## lanthanum platinum borocarbide (#139)
DFT (r2SCAN) results
2p orbital population per B atom (occupied states): 2.4
band center ε_2p − E_F of occupied B states: -5.53 eV
2p orbital population per C atom (occupied states): 3.3
band center ε_2p − E_F of occupied C states: -4.54 eV

## La4As3Se (I4/mmm)
r²SCAN+rVV10 results
La 5d PDOS at E_F (states/eV/La atom): 0.38
La 4f PDOS at E_F (states/eV/La atom): 0.056
As 4s PDOS at E_F (states/eV/As atom): 0.001
As 4p PDOS at E_F (states/eV/As atom): 0.067
Se 4p PDOS at E_F (states/eV/Se atom): 0.032

## TaS5 (#11)
r²SCAN+rVV10 results
wavelength of the dip in reflectivity: 440 nm
reflectivity at the dip: 27 %

## RbBaNiIrO6 (R-3m)
hybrid DFT (HSE06) results
V/N: 13.8 Å³/atom

## non-crystalline hafnium aluminum zirconium oxide (Al/(Hf+Al+Zr) = 0.3, Zr/(Hf+Al+Zr) = 0.22)
DFT (r2SCAN) results
remark: a learned potential made the glass
total dielectric constant (electronic + ionic): 17.542

## Ag(001) on a HfSi(111) substrate
r²SCAN+rVV10 results
interfacial work of separation: 2.21 J/m2
adhesion energy W_ad (capped at twice the metal's surface energy): 2.21 J/m2
contact angle θ: 45 degrees
interface spacing: 1.50 Å

## MgPd2PtO6 (#65), lithium replacing magnesium (Li_Mg), in equilibrium with the phases into which the crystal would decompose
r²SCAN with HSE06 band edges results
defect formation energy E^f for a mid-gap Fermi level: 0.66 eV

## phthalimide potassium salt (#14)
r²SCAN+rVV10 results
electron band mass: 6.30 m₀